DFT results

At the r2SCAN+rVV10 level, InPtS4 in P-3m1 shows a unit cell volume (12 atoms) of 244.0 Å³. At the PBE level, Ga4InP5 in Imm2 shows a unit cell volume of 437.8 Å³, a number of formula units Z of 2 and a volume per atom of 21.89 Å³. At the MACE-MPA-0 (machine-learned potential) level, ZnCr4C2P in P-6m2 shows a unit cell volume of 86.36 Å³ and a number of atoms in the cell of 8. According to r2SCAN, InCu4Y in F-43m has a unit cell volume of 369.8 Å³ and a number of formula units Z of 4. At the PET-OMAD-S (machine-learned potential) level, GaInN2 in P-4m2 shows a unit cell volume of 53.38 Å³, a number of formula units Z of 1 and a volume per atom of 13.35 Å³. At the r2SCAN+rVV10 level, C10H6O6 in C2/c shows a unit cell volume (88 atoms) of 845.7 Å³. According to r2SCAN+D3(BJ)+SOC, GaHgCl4 in P-1 has a unit cell volume (12 atoms) of 323.9 Å³ and a volume per atom of 26.99 Å³. According to r2SCAN, VTiN2 in P4/mmm has a unit cell volume (4 atoms) of 36.37 Å³ and a volume per atom of 9.092 Å³. According to SevenNet-l3i5 (machine-learned potential), MnP2FeO6 in R3 has a unit cell volume (hexagonal axes) of 520.8 Å³ and a number of formula units Z of 3. According to r2SCAN+rVV10, Th2LiTe3 in R3m has a unit cell volume (hexagonal axes, 18 atoms) of 575.1 Å³ and a volume per atom of 31.95 Å³. At the LDA level, B1 MgO shows a unit cell volume of 73.08 Å³ and a number of atoms in the cell of 8. At the r2SCAN+rVV10 level, MnAs2O6 in P-31m shows a unit cell volume of 92.88 Å³ and a number of formula units Z of 1. According to SOGGA, TaIr5 in C2/m has a unit cell volume of 172.9 Å³ and a number of atoms in the cell of 12. At the PBEsol level, tetragonal LaC2 in I4/mmm shows a unit cell volume (Z = 2) of 98.81 Å³. According to PBEsol, Au6BaGe in R-3m has a unit cell volume (hexagonal axes, Z = 3) of 529.3 Å³. At the MACE-MPA-0 (machine-learned potential) level, SnSi2Ge3 in I-4m2 shows a unit cell volume (12 atoms) of 286.5 Å³.